{"compound": "VMoN2 (vanadium molybdenum nitride)", "space_group": "P-6m2", "method": "r²SCAN", "total spin moment [μB/formula unit]": 0.00}
{"compound": "MnGeAs2", "space_group": "I-42d", "method": "r²SCAN", "total magnetic moment per formula unit [μB]": 0.00}
{"compound": "LiPrZnSb2 (lithium praseodymium zinc antimonide)", "space_group": "P21/m", "method": "r2SCAN+rVV10", "remark": "4f moments left out", "magnetic moment per formula unit [μB]": 0.00}
{"compound": "Pd-Au compound Pd7Au5", "space_group": "P-4m2", "method": "r²SCAN", "remark": "the magnetic order is undecided", "magnetic moment [μB/formula unit]": 0.90}